Calculated properties

Within RPBE+D3, wurtzite BAs (P63mc) is found to have a mean electron effective mass of 0.31 electron masses. Within DFT-r2SCAN, MnAgAs (P4/nmm) is found to have a net magnetic moment of 0.00 μB per atom. Mg2ScTaO6 (R3, No. 146) was studied in DFT-HSE06, where its theoretical band gap equals 6.12 eV. Within DFT-r2SCAN, NaAgF4 (I4/mcm) is found to have a static dielectric constant of 5.2. Within r2SCAN+rVV10, SiP3OF2 (P1) is found to have a formation energy of -1.83 eV per atom. Within DFT-r2SCAN, Al3NPSb (Cm, No. 8) is found to have a shortest distance between two atoms of 1.897 Å. Within DFT-r2SCAN, Mn4Ni3Be3Si2 (P-6m2, No. 187) is found to have a largest atomic moment of 3.67 μB, a magnetisation of 0.00 T, a size of the spin polarisation at Fermi level of 0.0 % and a lead of parallel spins over the best other order of -7 meV per magnetic atom. MgZnSe2 (P3m1) was studied in DFT (LDA), where its static dielectric constant equals 8.7.